DFT results

According to CHGNet 0.3.0 (machine-learned potential), MgCdZn4O6 (magnesium cadmium zinc oxide) in Cm has a cell volume V (24 atoms) of 313.6 Å³. At the r2SCAN level, In4Ga3P5Sb2 in R3m shows a unit cell volume (hexagonal axes, Z = 3) of 885.3 Å³ and a volume per atom of 21.08 Å³. At the BEEF-vdW level, LiYF4 (lithium yttrium fluoride) in I41/a shows a volume of the conventional unit cell of 301.4 Å³ and a number of atoms in the cell of 24. According to MACE-MPA-0 (machine-learned potential), LaGeTaO6 in P-31c has a cell volume of 242.9 Å³ and a number of formula units Z of 2. According to r2SCAN, ZrRhZnIn in F-43m has a conventional cell volume (Z = 4) of 275.6 Å³. According to r2SCAN, the Rh-Cu compound Rh5Cu2 in Immm has a conventional cell volume (Z = 2) of 184.7 Å³ and a volume per atom of 13.19 Å³. According to SCAN+rVV10, La2InTe (lanthanum indium telluride) in R-3m has a volume of the conventional unit cell (hexagonal axes) of 413.4 Å³ and a number of atoms in the cell of 12. According to PBEsol, Pr5P4S in Immm has a cell volume V (Z = 2) of 471.2 Å³. According to r²SCAN+U+rVV10, SrCa2MnCl8 in P2/m has a volume of the unit cell (12 atoms) of 323.8 Å³. At the r2SCAN level, BiTaO4 (bismuth tantalum oxide) in P2/c shows a volume of the unit cell (12 atoms) of 160.6 Å³ and a volume per atom of 13.38 Å³. At the LDA level, hcp Rh in P63/mmc shows a unit-cell volume (2 atoms) of 26.79 Å³. According to r²SCAN+rVV10, the Sr-Ca-Sn compound SrCaSn in Pnma has a unit-cell volume (12 atoms) of 413.9 Å³. At the r2SCAN level, ReGe2 (rhenium germanide) in I4/mmm shows a unit-cell volume (Z = 2) of 88.98 Å³. At the rSCAN level, AlBNP in P3m1 shows a cell volume (4 atoms) of 45.76 Å³. According to PBEsol, Ta2MoO8 in Cmm2 has a unit cell volume (Z = 2) of 303.7 Å³ and a volume per atom of 13.80 Å³. At the LDA level, YSbO2S in P3m1 shows a conventional cell volume of 79.72 Å³ and a number of formula units Z of 1.